First-principles data

AgAlGe₂O₆ (C2/c, monoclinic), N_O center, site 8f at 0.15 0.46 0.47 | HSE (remark: further charges may be stable) | acceptor level (1-/0) above Ev 1.39 eV | acceptor level (1-/0) below Ec 1.85 eV